When Be13Pa in No. 226 is calculated with r²SCAN, the energy above hull is 0.0 meV/atom, the cohesive energy is 4.12 eV/atom, the states at Fermi level is 0.30 per eV per atom, the unenhanced Sommerfeld coefficient is 10.1 mJ/(mol K²), the density is 4.35 g/cm³ and the formation energy with spin-orbit coupling is -0.144 eV/atom.
We ran r²SCAN on ZnIrLaCa in No. 38 and found that its energy above hull is 0.0 meV/atom, its cohesive energy is 4.19 eV/atom, its states at Fermi level is 0.60 per eV per atom, its unenhanced Sommerfeld coefficient is 5.68 mJ/(mol K²), its density is 7.37 g/cm³ and its formation energy with spin-orbit coupling is -0.519 eV/atom.
We ran r²SCAN on AuPd5P2 in No. 71 and found that its energy above hull is 35 meV/atom, its cohesive energy is 4.25 eV/atom, its states at Fermi level is 0.39 per eV per atom, its unenhanced Sommerfeld coefficient is 7.44 mJ/(mol K²), its density is 10.54 g/cm³ and its formation energy with spin-orbit coupling is -0.404 eV/atom.
When ZrSn3O8 in Immm is calculated with PBEsol, the mean linear thermal expansion coefficient at 300 K is 3.241 10⁻⁶/K, the mean Grüneisen parameter at 300 K is 0.728, the heat capacity at constant pressure at 300 K is 229.3 J/(mol K) and the entropy at 298.15 K is 224.4 J/(mol K).
We ran PBEsol+DMFT on InTi2B6 in No. 166 and found that its electronic heat capacity coefficient γ is 4.797 mJ/(mol K²).
When Cr3W2N5 in No. 187 is calculated with PBEsol+DMFT, the electronic heat capacity coefficient γ is 38.43 mJ/(mol K²).
We ran r²SCAN on InMgCaBa in No. 216 and found that its energy above hull is 65 meV/atom, its cohesive energy is 2.37 eV/atom, its states at Fermi level is 0.72 per eV per atom, its unenhanced Sommerfeld coefficient is 6.80 mJ/(mol K²) and its density is 3.82 g/cm³.
We ran PBEsol+DMFT on La2Pd2PBiO2 in No. 99 and found that its electronic heat capacity coefficient γ is 8.656 mJ/(mol K²).
When zinc-blende CoN (-3% uniaxial strain along [110]) is calculated with PBEsol+DMFT, the electronic heat capacity coefficient γ is 5.080 mJ/(mol K²).
We ran PBEsol+DMFT on Hf2Ru in I4/mmm and found that its electronic heat capacity coefficient γ is 6.846 mJ/(mol K²).
We ran r²SCAN on hexagonal Pd2Ge in P-62m and found that its energy above hull is 0.0 meV/atom, its cohesive energy is 4.55 eV/atom, its states at Fermi level is 0.21 per eV per atom, its unenhanced Sommerfeld coefficient is 1.50 mJ/(mol K²) and its density is 10.5 g/cm³. As measured, it has a density of 10.69 g/cm³ (Fe2P type, X-ray density).
When NiPd2Te4 in No. 12 is calculated with PBEsol+DMFT, the electronic heat capacity coefficient γ is 9.226 mJ/(mol K²).
When Sn4CuLa2 in No. 38 is calculated with r²SCAN, the energy above hull is 0.0 meV/atom, the cohesive energy is 4.21 eV/atom, the states at Fermi level is 0.31 per eV per atom, the unenhanced Sommerfeld coefficient is 5.11 mJ/(mol K²), the density is 7.20 g/cm³ and the formation energy with spin-orbit coupling is -0.670 eV/atom.
When Y2CaS4 in No. 62 is calculated with r²SCAN, the isochoric heat capacity (50 K) is 35.7 J/(mol K), the isochoric heat capacity (100 K) is 95.9 J/(mol K), the isochoric heat capacity (200 K) is 147.0 J/(mol K), the isochoric heat capacity (298 K) is 161.0 J/(mol K), the isochoric heat capacity (600 K) is 170.8 J/(mol K) and the isochoric heat capacity (1000 K) is 173.6 J/(mol K).
We ran PBEsol+DMFT on LuFe2Si2 in I4/mmm and found that its electronic heat capacity coefficient γ is 15.530 mJ/(mol K²).
We ran PBEsol+DMFT on ZnCo4Sc in No. 216 (+4.5% uniaxial strain along [111], other dimensions held) and found that its electronic heat capacity coefficient γ is 76.26 mJ/(mol K²).
When amorphous Ta71Hf17Zr12 oxide is calculated with r²SCAN+rVV10 (remark: a learned potential made the glass), the vibrational entropy at 300 K is 2.43 k_B per atom and the zero-point energy is 70.9 meV/atom.
When NaCr3O8 in C2/m is calculated with r²SCAN+U, the isochoric heat capacity (50 K) is 35 J/(mol K), the isochoric heat capacity (100 K) is 94 J/(mol K), the isochoric heat capacity (200 K) is 172 J/(mol K), the isochoric heat capacity (298 K) is 215 J/(mol K), the isochoric heat capacity (600 K) is 269 J/(mol K) and the isochoric heat capacity (1000 K) is 287 J/(mol K).
We ran r²SCAN+rVV10 on MoWSe4 in No. 187 and found that its volume at 300 K is 20.85 Å³/atom, its density at 300 K is 7.91 g/cm³, its static bulk modulus is 37 GPa, its bulk modulus at 0 K is 36 GPa, its bulk modulus at 300 K is 34 GPa and its heat capacity at constant pressure at 300 K is 138.0 J/(mol K).
We ran r²SCAN on Ba2SrTaO6 in P21/c and found that its energy above hull is 77 meV/atom, its cohesive energy is 6.08 eV/atom, its states at Fermi level is 0.42 per eV per atom, its unenhanced Sommerfeld coefficient is 9.9 mJ/(mol K²), its density is 6.46 g/cm³ and its formation energy with spin-orbit coupling is -2.989 eV/atom.
When Ni3Dy2Si5 in No. 72 is calculated with r²SCAN, the energy above hull is 0.0 meV/atom, the states at Fermi level is 0.24 per eV per atom, the unenhanced Sommerfeld coefficient is 5.6 mJ/(mol K²) and the density is 7.20 g/cm³.
When RhNi14Cr in No. 38 is calculated with r²SCAN, the energy above hull is 54 meV/atom, the cohesive energy is 4.59 eV/atom, the states at Fermi level is 1.14 per eV per atom, the unenhanced Sommerfeld coefficient is 43.0 mJ/(mol K²) and the density is 9.26 g/cm³.
When Al3Fe7 in No. 12 is calculated with r²SCAN, the energy above hull is 36 meV/atom, the cohesive energy is 4.52 eV/atom, the states at Fermi level is 0.41 per eV per atom, the unenhanced Sommerfeld coefficient is 9.6 mJ/(mol K²) and the density is 6.36 g/cm³.
When Nb2PtAu in Cmmm is calculated with PBEsol+DMFT, the electronic heat capacity coefficient γ is 7.280 mJ/(mol K²).